{"formula": "Cu2InSeS2", "sg": "Cc", "xc": "r²SCAN", "unit cell volume [Å³]": 499.9, "number of formula units Z": 4}